| Crystal | Symmetry | Theory | Remark | Result | measured |
|---|---|---|---|---|---|
| orthorhombic La2O6W | P212121 | DFT-r2SCAN | - | formation enthalpy -3.26 eV atom⁻¹ | La2O6W (phase not stated): formation enthalpy = -2807 kJ/mol |
| tetragonal silver tetraiodomercurate | P-42m | r2SCAN+rVV10 | - | Vzz at the Ag nucleus -0.89 ×10²¹ V/m²; Vzz at the I nucleus 31.8 ×10²¹ V/m²; ηQ(I) 0.70; I quadrupolar coupling magnitude 529 MHz; highest pure quadrupole resonance frequency of iodine 147 MHz | - |
| rhombohedral BaLi2Na2P2 | R-3m | DFT-HSE06 | - | compression modulus 36 GPa | - |
| CoSi2 in contact with CdTe (110) | - | r2SCAN with HSE06 band edges | this method failed a lab check: a barrier's change between two contacts on one III–V crystal; this method failed a lab check: a barrier's change between two nitrides or other such compounds on Si or Ge | ΦBn 0.224 eV; ΦBp 1.02 eV | - |
| monoclinic Dy2K3S6Sm | C2/m | r2SCAN+rVV10 | - | hole effective mass along the b axis 0.65 m_0; mh* along a 0.65 m_0; effective hole mass along the ab-plane normal 3.6 m_0 | - |
| Ge2AsS2 | C2/m | r2SCAN with spin–orbit coupling | The undoped crystal's own electrons and holes change the coefficient by 10 μV/K or more up to 10²¹ per cm³ at 300 K, up to 10²¹ at 600 K and up to 10²¹ at 900 K, and the second set's often at heavier doping and lower temperature too. Those values hang on the overlap, and on giving electrons and holes the same relaxation time. r2SCAN can close a real gap. HSE06 gives these bands no gap | ratio of electrical conductivity to relaxation time at 300 K without doping 120 ×10¹⁸ per Ω m s; ratio of electrical conductivity to relaxation time at 600 K without doping 120 ×10¹⁸ per Ω m s; ratio of electrical conductivity to relaxation time at 900 K without doping 120 ×10¹⁸ per Ω m s | - |
| hexagonal cadmium selenide | P63mc | r2SCAN+rVV10 | - | hull distance 0.0 meV per atom; cohesive energy Ec 2.74 eV atom⁻¹; density 5.60 g/cc | CdSe (cadmoselite, wurtzite type, P63mc): density = 5.66 g/cm³ (X-ray density) |
| CuAlS2 (110) grown on Si3Ge (112) [diamond structure (110)] | - | r2SCAN+rVV10 | - | interfacial separation energy per unit area 1.90 J m-2; minimum film–substrate interatomic distance 2.25 Å | - |